DFT (PBEsol) run on O4 Sc1 Ta1 in I41md finished: unit cell volume = 283.4 Å³, number of formula units Z = 4, volume per atom = 11.81 Å³
r2SCAN meta-GGA run on Pt1 Sr1 Zn1 in Pnma finished: unit cell volume = 261.0 Å³, number of formula units Z = 4, volume per atom = 21.75 Å³